Compound  Symmetry  System  Theory  Result
Sr2MgAl7  P-4m2  -  GGA-PBEsol  density of states within about 0.4 eV of the Fermi level 0.276 states/eV per atom
AsCa₄Cd  P4/mmm  -  HISS  computed band gap 0.00 eV
Fe₇HfZr  Cm  -  SCAN+rVV10  density of states within about 0.2 eV of the Fermi level 0.592 states/eV per atom; spin polarisation near the Fermi level -12.14 %; largest spin moment on one atom 2.534 μB
Ge₂SiTa₃Ti₃  P6̄2m  -  HSE  volume 15.9 Å³ per atom
AgAuO₄Sr₂  C2/m  mobile holes (h⁺)  HSE06 + SOC  highest power factor over relaxation time (300 K) 29 ×10¹⁰ W/(m K² s); highest power factor over relaxation time (600 K) 64 ×10¹⁰ W/(m K² s); highest power factor over relaxation time (900 K) 87 ×10¹⁰ W/(m K² s)
RuPSe  P21/c  -  HSE06 + SOC  undoped Seebeck coefficient with scattering by density of states (600 K) 526 μV/K; undoped Seebeck coefficient with scattering by density of states (900 K) 360 μV/K
ZnNpO4  Cmmm  -  r2SCAN+U  electrons per atom (filled shells, Zn 3d) 9.9; band centre from the valence band top (filled shells, Zn 3d) -4.63 eV; electrons per atom (filled shells, Np 6d) 1.6; band centre from the valence band top (filled shells, Np 6d) -3.58 eV; electrons per atom (filled shells, Np 5f) 3.6; band centre from the valence band top (filled shells, Np 5f) -1.53 eV
YScCu2As4  P4mm  -  r²SCAN  mean Bader charge (Y) 1.74 e; mean Bader charge (Sc) 1.64 e; mean Bader charge (Cu) 0.11 e; mean Bader charge (As) -0.90 e